r²SCAN predicts that triclinic Sr$_2$B$_5$O$_9$(OH)·H$_2$O (space group P1, no. 1) (remark: signs depend on the cell's orientation) has a piezoelectric matrix element d$_{21}$ (strain-charge form) of -2.0 pC/N, a piezoelectric matrix element d$_{22}$ (strain-charge form) of 1.4 pC/N, a piezoelectric matrix element d$_{23}$ (strain-charge form) of 0.4 pC/N, a piezoelectric matrix element d$_{24}$ (strain-charge form) of 1.8 pC/N, a piezoelectric matrix element d$_{25}$ (strain-charge form) of 0.5 pC/N and a piezoelectric matrix element d$_{26}$ (strain-charge form) of 0.5 pC/N.

N12 gives tetragonal GeC (space group P4$_2$/mnm, no. 136) a mean atomic volume of 12.3 Å^3/atom.

r2SCAN+rVV10 gives CaAc2InN (space group P4/mmm) a V$_{zz}$(Ca) of -6.91 ×10²¹ V/m², an electric field gradient asymmetry η at the calcium nucleus of 0.00, a Ca NQCC (absolute value) of 6.81 MHz, a highest nuclear quadrupole resonance frequency of calcium of 1.46 MHz, a V$_{zz}$(Ac) of -47.3 ×10²¹ V/m² and an electric field gradient asymmetry η at the actinium nucleus of 0.27.

r2SCAN+U gives orthorhombic V$_3$O$_5$F (space group Pmn2$_1$, no. 31) a nearest-neighbour V–O distance of 1.74 Å and a nearest-neighbour V–F distance of 2.07 Å.

BEEF-vdW gives monoclinic PbHf$_5$Se$_8$ (space group C2/m, no. 12) a calculated bandgap of 0.00 eV.

r²SCAN gives monoclinic IrZnSrO$_5$ (space group C2/c, no. 15) (remark: elastically unstable) a stiffness matrix element C$_{11}$ of 146 GPa, a stiffness matrix element C$_{12}$ of 69.6 GPa, a stiffness matrix element C$_{13}$ of 66.1 GPa, a stiffness matrix element C$_{22}$ of 211 GPa, a stiffness matrix element C$_{23}$ of 79.2 GPa and a stiffness matrix element C$_{33}$ of 219 GPa.

r2SCAN with HSE06 band edges gives the Sr self-interstitial in tetragonal Sr$_2$TeF$_2$ (space group I4/mmm, no. 139) (Δμ at the growth limit of lowest defect ΔH$_f$) (remark: further charges may be stable) a ΔH$_f$ (E$_F$ = E$_{VBM}$ + E$_g$/2) of 4.22 eV.

r2SCAN+rVV10 predicts that amorphous GeTeSeS (atomic ratio Ge:Te:Se:S = 14:34:30:22) (remark: a learned potential made the glass; its conductivities tend to be high) has a Cahill-Pohl lower limit to the thermal conductivity at room temperature of 0.26 W m-1 K-1, a Cahill–Pohl κ$_{min}$ in the high-temperature limit of 0.26 W m-1 K-1, a longitudinal sound velocity of 2.25 km/s and a transverse sound speed c$_T$ of 1.24 km/s.

r2SCAN+rVV10 with HSE06 band edges gives P21/c La2SiO5(100) on Cmcm La3TaO7(110) a VBO (film − the substrate) of -0.33 eV and a CBO (film − the substrate) of 0.98 eV.

r2SCAN shifted to the HSE06 gap predicts that rhombohedral NaSn$_2$As$_3$O$_{12}$ (space group R$\bar{3}$c, no. 167) has an ordinary refractive index at 589 nm of 1.69 and a refractive index along the c axis at 589 nm of 1.71.

r2SCAN+U shifted to the HSE06 gap gives rhombohedral TiMnBi$_2$O$_6$ (space group R3, no. 146) an ordinary refractive index at 589 nm of 2.56 and a refractive index along the c axis at 589 nm of 2.43.

r²SCAN predicts that Rb4AcNp3O12 (space group Im-3m) has a ΔE$_f$ of -2.94 eV/atom.